Compound & Space group & Theory & r²SCAN energy gap with spin-orbit interaction [eV] & observed \\
\hline
Cs3HfF7 & Cm & r2SCAN with spin–orbit coupling & 6.35 & - \\
GaAl$_{3}$As$_{4}$ & P$\bar{4}$3m, no. 215 & r2SCAN with spin–orbit coupling & 1.42 & Ga0.25Al0.75As (alloy, F-43m): band gap 2.0 eV (300 K, indirect, Schottky barrier photoresponse) \\
In$_{3}$AsSe$_{3}$ & Pmn2$_{1}$, no. 31 & r2SCAN with spin–orbit coupling & 0.55 & - \\
CsK$_{2}$CuS$_{2}$ & Pnnm, no. 58 & r2SCAN with spin–orbit coupling & 2.63 & - \\
MgZn$_{4}$Te$_{5}$ & P3m1, no. 156 & r2SCAN with spin–orbit coupling & 1.59 & - \\
KLaSiTe4 & P21 & r2SCAN with spin–orbit coupling & 1.41 & - \\
high-pressure orthorhombic tungsten dioxide & - & r2SCAN with spin–orbit coupling & 0.82 & - \\
LiTlThSe3 & Cmcm & r2SCAN with spin–orbit coupling & 2.33 & - \\
KSbSeS & C2, no. 5 & r2SCAN with spin–orbit coupling & 1.47 & - \\